First-principles data

- Pt1 Zn2 (#71): r²SCAN unscreened Drude plasma energy 8.00 eV, lowest of the three principal unscreened plasma energies 6.53 eV, position of the lowest plasmon resonance 15.58 eV, plasmonic quality factor −ε1/ε2 at 633 nm 0.96, fraction of incident sunlight absorbed by an opaque specimen 31 %, daylight transmission at 10 nm thickness 40 %
- Nb1 Pd2 Zr3 (#123), (110)-oriented surface, t_film = 9.5 Å: PBEsol work function φ 3.95 eV
- Ga6 La4 Rh7 (#229): r²SCAN real dielectric function ε1(633 nm) 1.7, optical dielectric constant (imaginary part, 633 nm) 15
- hexagonal MnSb(10-10)/TaN(10-10) (P-6m2) interface: r2SCAN+rVV10 W_sep 0.83 J/m2, shortest interatomic distance across the interface 2.10 Å, interfacial contact potential -0.81 eV
- C26H24Cl2N8NiO10S2 (#2): r2SCAN+rVV10 zz component of the Ni electric-field-gradient tensor in its principal axis system 3.32 ×10²¹ V/m², Ni quadrupolar asymmetry parameter ηQ 0.50, magnitude of the Ni quadrupole coupling constant 13.0 MHz, highest ν_NQR(Ni) 6.77 MHz, zz component of the S electric-field-gradient tensor in its principal axis system 14.9 ×10²¹ V/m², S quadrupolar asymmetry parameter ηQ 0.48
- Ba2 Cu1 Ge1 (#160): r2SCAN+rVV10 stiffness coefficient c11 42.9 GPa, stiffness coefficient c12 7.1 GPa, stiffness coefficient c13 3.7 GPa, stiffness coefficient c33 29.7 GPa, stiffness coefficient c44 1.4 GPa, stiffness coefficient c14 0.7 GPa
- ordered La4Sb1.5As1.5 (#5): r2SCAN+rVV10 elastic shear modulus 30.8 GPa, modulus of elasticity 78.9 GPa, Poisson's ratio σ 0.28, theoretical density 6.71 g/cm3, incompressibility K 59.3 GPa, Ranganathan–Ostoja-Starzewski anisotropy index 0.30
- Cr2 Mo1 Nb2 Ta1 (#65), (010) biaxial strain, ε = +2.4%: AM05 electronic DOS in a window of about ±0.2 eV centered on the Fermi energy 0.833 states/eV per atom
- Ca3VI8 (R-3m): r2SCAN+U+rVV10 net magnetic moment μ 0.00 Bohr magnetons per atom
- ordered Hf0.5Zr0.5O2 (#7), Si–H complex (Si_Hf–H_i), ordered alloy phase: PBE0 (-1/+1) CTL above the VBM 4.00 eV
- Ca1 Ni1 Pt1 Si2 (#119): r²SCAN g(EF) 0.54 per eV per atom
- S2 Sc5 Se6 (#212), (100)-oriented surface: r2SCAN+rVV10 surface formation energy 0.58 J/m2
- As2 Nb1 Sc1 (#160): r²SCAN zz component of the Sc electric-field-gradient tensor in its principal axis system -0.54 ×10²¹ V/m², Sc quadrupolar asymmetry parameter ηQ 0.00, magnitude of the Sc quadrupole coupling constant 2.90 MHz, highest ν_NQR(Sc) 0.621 MHz, zz component of the Nb electric-field-gradient tensor in its principal axis system -4.42 ×10²¹ V/m², Nb quadrupolar asymmetry parameter ηQ 0.00
- Cr5 Se6 (#163): r²SCAN average volume per atom 19.8 Å³ per atom
- Ba2 Bi1 P1 Zn1 (#11), n-type conduction: r2SCAN with spin–orbit coupling (remark: The undoped crystal's own electrons and holes change the coefficient by 10 μV/K or more up to 10¹⁹ per cm³ at 600 K and up to 10²⁰ at 900 K, and the second set's often at heavier doping and lower temperature too. Those values, of which some even have their sign reversed, hang on the gap, and on giving electrons and holes the same relaxation time. r2SCAN usually makes a gap too narrow. HSE06 gives these bands a gap of 0.64 eV) Seebeck coefficient at 300 K and a carrier concentration of 1e+18 cm⁻³ -579 μV K⁻¹, Seebeck coefficient at 300 K and a carrier concentration of 1e+19 cm⁻³ -382 μV K⁻¹, Seebeck coefficient at 300 K and a carrier concentration of 1e+20 cm⁻³ -195 μV K⁻¹, Seebeck coefficient at 300 K and a carrier concentration of 1e+21 cm⁻³ -54 μV K⁻¹
- C4H9NO3 (#19): r2SCAN+rVV10 energy above the hull (EAH) 108 meV atom⁻¹, cohesive energy of the solid 4.38 eV per atom, theoretical density 1.54 g/cm3
- Nb2 Ni1 S4 Se2 (#12): HSE06 with spin–orbit coupling ratio of electrical conductivity to relaxation time at 300 K without doping 83 ×10¹⁸ per Ω m s, ratio of electrical conductivity to relaxation time at 600 K without doping 82 ×10¹⁸ per Ω m s, ratio of electrical conductivity to relaxation time at 900 K without doping 82 ×10¹⁸ per Ω m s
- Al1 Fe2 Y2 (#127): r²SCAN real dielectric function ε1(633 nm) -0.07, optical dielectric constant (imaginary part, 633 nm) 21
- Cd3 Pd2 (#164): SG4 average volume per atom 19.3 Å³ per atom
- In2Al2PSb3 (P-4m2): PBEsol average volume per atom 29.5 Å³ per atom
- Mg2C3 (magnesium sesquicarbide) (#12), N interstitial defect (N_i): r²SCAN N binding energy (one added atom) -1.06 eV, excess volume of the cell with one added N atom over the pristine cell 10.6 Å3, change in the cell's net magnetic moment due to a single nitrogen interstitial 1 μB
- Cl9 Cu2 K3 Mg1 (#164): r²SCAN valence-band hole effective mass within the ab plane 1.6 m₀, hole eff. mass (c direction) 1.4 m₀
- La3Co2Cu (P21/c): r²SCAN plasma frequency ωp 1.46 eV, rms Fermi velocity ⟨v_F²⟩^(1/2) 1.77 ×10⁵ m/s, figure of merit ρ0λ 44.4 ×10⁻¹⁶ Ω m², minimum unscreened plasma frequency 1.27 eV, Drude plasma energy (maximum over directions) 1.59 eV, ρλ product along the best axis 39.8 ×10⁻¹⁶ Ω m²
- B2 Ge1 O8 Tb2 (#60), evaluated at temperature T = 300 K: r²SCAN cubic anharmonic force as a percentage of the harmonic force at classical thermal displacements 12, four-phonon scattering as a percentage of all scattering of heat-carrying phonons 4, 100 × κC/(κP + κC) 7